Calculated properties

Within DFT (r2SCAN), LaNi4Zn (Cmmm) is found to have a formation energy from the elements of -0.30 eV per atom.

Bi2NiTeO8 (Cmmm) was studied in r2SCAN+U, where its C44 equals 30.7 GPa, its C55 equals 87.3 GPa and its C66 equals 30.5 GPa.

SrRhCu2 (R-3m) was studied in DFT (r2SCAN), where its modulus of rigidity equals 28.8 GPa, its E equals 76.6 GPa, its Poisson's ratio equals 0.33, its ρ equals 6.59 g/cm³, its incompressibility K equals 69.2 GPa and its universal elastic anisotropy index equals 4.9.

V_Si in InSiTe3 (C2/m) (defect formation energy minimized over growth conditions) was studied in r2SCAN+rVV10 with HSE06 band edges (remark: further charges may be stable), where its energy of formation for net charge +2 with the electron chemical potential at the VBM equals 0.03 eV, its energy of formation for net charge 0 with the electron chemical potential at the VBM equals 1.31 eV, its energy of formation for net charge -1 with the electron chemical potential at the VBM equals 2.78 eV and its energy of formation for net charge -2 with the electron chemical potential at the VBM equals 3.17 eV.

Within DFT (r2SCAN), gamma-CuTi-type ZrAg (remark: metallic, and in good metals electrons carry most of the heat) is found to have an electronic part of the thermal conductivity at 300 K derived from the electrical resistivity via the W–F law of 46 W m⁻¹ K⁻¹, a ratio of bulk modulus to shear modulus of 2.67, a longitudinal speed of sound of 4.29 km s⁻¹, a transverse sound velocity of 2.15 km s⁻¹, an average elastic wave velocity vm of 2.41 km s⁻¹, a Debye temperature of 263 K and a theoretical minimum κL of 0.64 W m⁻¹ K⁻¹.

Ra4BiP3H4 (R3m) was studied in DFT (r2SCAN), where its volume per atom equals 29.3 Å³/atom.

NpSi3 (P4/mmm) (+0.8% biaxial strain in the (001) plane) was studied in DFT (r2SCAN), where its net magnetization equals 0.00 μB per atom.

a (110)-oriented Ta2Pt3S8 surface (Pbam) (top layer Pt, then S, S and Ta) was studied in DFT (r2SCAN), where its unoccupied surface-state depth (Ec − Ess) equals 0.21 eV and its isotropic surface stress f (tensile positive) equals 0.0 N/m.

When AuI (P42/ncm) is measured, the formation enthalpy is 0.84 kJ/mol (298 K). Within r2SCAN+rVV10, AuI (P42/ncm) is found to have a formation energy from the elements of -0.03 eV per atom.

An ultrathin sheet of HfTiS2Se2 (C2/m) (N = 2 layers) was studied in r2SCAN+D3(BJ), where its cleaving energy equals 0.39 J/m2.

Sr3Co4Sn4 (I-43m) was studied in r2SCAN with spin–orbit coupling, where its m_orb(Co) for M ∥ [111] equals 0.090 μ_B and its m_orb(Co) for M ∥ [1 −1 0] equals 0.089 μ_B.

GaCr5Se8 (F-43m) was studied in DFT (r2SCAN), where its orbital-resolved DOS at EF for Ga 4s (eV⁻¹ per Ga atom) equals 0.012, its orbital-resolved DOS at EF for Ga 4p (eV⁻¹ per Ga atom) equals 0.005, its orbital-resolved DOS at EF for Cr 3d (eV⁻¹ per Cr atom) equals 0.073 and its orbital-resolved DOS at EF for Se 4p (eV⁻¹ per Se atom) equals 0.029.

Within r2SCAN+U, BaRuF5 (P212121) is found to have a modulus of rigidity of 19 GPa and an E of 52 GPa.

Within DFT (r2SCAN), AlSiP (R3m) is found to have a lowest ω_opt(Γ) (< 0 if imaginary) of 98.82 cm^-1, a lattice thermal conductivity (κxx + κyy + κzz)/3 at 300 K of 86.56 W m⁻¹ K⁻¹, a lattice thermal conductivity perpendicular to the c axis at 300 K of 93.25 W m⁻¹ K⁻¹, a κL,c(300 K) of 73.18 W m⁻¹ K⁻¹ and a mean phonon thermal conductivity κph at 300 K, excluding phonon-isotope scattering of 88.03 W m⁻¹ K⁻¹.

melt-quenched amorphous Te59As41 was studied in r2SCAN+rVV10 (remark: a learned potential made the glass), where its mass density equals 5.383 g/cm³, its average CN equals 2.49, its average bond length equals 2.659 Å and its E_form equals 0.116 eV per atom.

K2RhF8 (C2/m) was studied in hybrid DFT (HSE06), where its calculated minimum direct band gap equals 2.16 eV.

Within DFT (r2SCAN), dilute Sr_W in hexagonal WN (P-6m2) (remark: with a chemical potential of 0.0 eV for the replaced atom) is found to have a heat of solution with respect to the pure elemental solute of -0.25 eV.

Within r2SCAN+U+rVV10 shifted to the HSE06 gap, CrSn2F6 (P-1) is found to have a direct absorption edge (α = 1 μm⁻¹) of 4.09 eV, a calculated absorption onset relative to the band gap of 0.00 eV, a direct absorption edge (α = 10 μm⁻¹) of 4.49 eV, a direct absorption coefficient at 589 nm of 0.00 per μm and an ideal solar cell efficiency for a 0.5 μm thick absorber with direct absorption only of 0.0 %.

Within DFT (r2SCAN), Ti3IrGa2 (C2/c) is found to have a mean imaginary dielectric constant ε₂ due to interband transitions at wavelengths of 800 to 2500 nm of 40.

Within DFT (r2SCAN), KPd2P2 (C2/m) is found to have a width of the energy range where the principal components of Re ε differ in sign of 0.78 eV and a mean imaginary dielectric constant ε₂ due to interband transitions at wavelengths of 800 to 2500 nm of 3.5.

K4Sr4PtTi3Ru4O24 (P-43m) was studied in r2SCAN, by a search for non-collinear orders, where its net moment μ_net with unconstrained spin directions equals 6.00 μB per formula unit.

Within DFT (r2SCAN), Cm(HF)(BF4)2F (P21/m) is found to have a total magnetic moment of 0.00 μB per formula unit.

6R-PbI2 (R-3m) (for T = 300 K) was studied in r2SCAN+rVV10, where its third- to second-order force ratio F3/F2 in percent at classical thermal displacements equals 29, its percentage contribution of four-phonon processes to the scattering of heat-carrying phonons equals 24 and its off-diagonal contribution to lattice thermal conductivity in percent equals 5.

Within hybrid DFT (HSE06), C5H9N3 (P21/c) is found to have a calculated electronic band gap of 6.05 eV.